crystal & symmetry & functional & energy at which direct absorption first reaches 1 per micrometre [eV] & theoretical absorption onset energy minus bandgap [eV] & energy at which direct absorption first reaches 10 per micrometre [eV] & α_direct at λ = 589 nm [per μm] & theoretical maximum power conversion efficiency of a 0.5 μm thick solar cell from direct absorption [%] \\
\hline
C13H14N2O2 & P-1 & r2SCAN+rVV10 shifted to the HSE06 gap & 4.42 & 0.02 & 4.62 & 0.00 & 0.0 \\